Computed values

1. CdMn2SnO6 (No. 146): LAK total spin moment per formula unit 8.0 μB
2. β-V2O5 (No. 11): DFT (r2SCAN) total magnetic moment 0.00 μB per formula unit
3. SrBaRu2O6 (Fm-3m): DFT (r2SCAN) (remark: doubtful; another spin order may be lower) net magnetic moment 4.81 μB/formula unit
4. ZrB12 (No. 225): DFT (PBE) net magnetic moment 0.00 μB per formula unit
5. Na4MnO4 (Cmcm): r2SCAN+U magnetic moment per formula unit 3.00 μB
6. Ba2FePbO6 (Fm-3m): DFT (PBEsol) (remark: not the ground state) total spin moment 3.52 μB per formula unit
7. Mg4Mn2HfO8 (No. 139): r2SCAN+U magnetic moment 0.00 μB/formula unit
8. W2CrZn3Al6 (No. 11): r2SCAN+rVV10 net moment per formula unit 0.00 μB
9. L12 FeCu3 (No. 221): DFT (PBE) (remark: not the ground state) net moment 2.65 μB/formula unit
10. Mo3MnIn2C2 (No. 156): BEEF-vdW (remark: another spin order may be lower) total spin moment 2.03 μB per formula unit
11. EuFeO3 (No. 62): DFT (r2SCAN) (remark: not the ground state) magnetic moment 10.39 μB/formula unit
12. ZnGa3As4 (I-42m): DFT (r2SCAN) total spin moment per formula unit 0.00 μB
13. NiWO4 (P2/c): hybrid DFT (HSE06) total magnetic moment 0.00 μB per formula unit
14. Y3Mn4Ge4 (No. 71): DFT (r2SCAN) total magnetic moment 0.00 μB/formula unit
15. Sm2VO4(PO4) (Pc): DFT (r2SCAN) (remark: 4f moments left out) magnetic moment per formula unit 0.00 μB
16. CuNiF6 (P-1): hybrid DFT (HSE06) net moment 1.00 μB/formula unit